Simulation summary

1. KI2O5F (Cm): r²SCAN+rVV10 maximum electromechanical coupling coefficient k_t² 42.8 %, piezoelectric charge coefficient d33 along the direction of its maximum 63.0 pC/N, maximum longitudinal piezoelectric stress coefficient 2.70 C/m2, highest e31,f of a substrate-clamped film 0.69 C/m2, maximum longitudinal piezoelectric voltage coefficient 400.2 mV m/N, maximum piezoelectric energy-harvesting FOM (e31,f)²/(ε_0ε_r) 5.0 GPa
2. tantalum tin sulfide TaSnS4 (P2/m), nanosheet, 2 layers: PBE+D3(BJ) cleavage energy Ecl 0.42 J m-2
3. rutile ZnF2: HSE06@PBE calculated Eg (direct) 6.117 eV [experiment: band gap = 7.0 eV]
4. Ag (Fm-3m): r²SCAN mean Fermi velocity ⟨vF⟩ 14.69 10⁵ m/s, direction-averaged ωp 9.341 eV, bulk resistivity × MFP, directional mean 8.502 10⁻¹⁶ Ω m² [experiment: plasma energy = 8.88 eV (Drude fit to reflectance)]